Computed values

Q: What does r2SCAN+rVV10 give for YRbSe₂ (R3̄m, No. 166)?
A: The change of the mean refractive index with pressure is 14.02 10⁻³ per GPa, the largest stress-optic coefficient is 10.1 per TPa, the largest acousto-optic figure of merit for longitudinal sound is 8.06 10⁻¹⁵ s³/kg and the largest Brillouin figure n⁷p²/ρv is 298.9 10⁻⁹ m² s/kg.

Q: What does r2SCAN give for boron oxide (Fdd2, No. 43)?
A: The electronic permittivity is 2.44, the lowest optical vibration at Γ is 53 cm⁻¹, the highest vibration at Γ, with the longitudinal shift is 1623 cm⁻¹ and the mean frequency of the polar vibrations is 313 cm⁻¹.